Li3Mg2OsO6 (Fddd); HSE06; unit-cell volume: 865.9 Å³; number of formula units Z: 8
CsCl-type TiOs; PET-OMATPES (a learned potential that was trained on r2SCAN), at its own relaxed structure and not DFT's; unit-cell volume: 29.36 Å³; number of formula units Z: 1; volume per atom: 14.68 Å³
PbGeBr2Cl2 (P21); rev-vdW-DF2; unit-cell volume: 330.8 Å³; number of atoms in the cell: 12
TaNb2C3 (C2/m, monoclinic); r²SCAN; unit-cell volume: 269.0 Å³; number of formula units Z: 4; volume per atom: 11.21 Å³
KP3I4 (P-1, triclinic); r2SCAN+rVV10; unit-cell volume: 570.7 Å³; number of formula units Z: 2
MnSn15O32 (Fmmm, orthorhombic); r2SCANh; unit-cell volume (192 atoms): 2262 Å³
TaRuSi (P-6m2, hexagonal); PET-OMat-S (machine-learned potential); unit-cell volume: 44.88 Å³; number of formula units Z: 1
CrVO4 (Pmn2_1, orthorhombic); r2SCAN+U; unit-cell volume: 238.6 Å³; number of atoms in the cell: 24; volume per atom: 9.940 Å³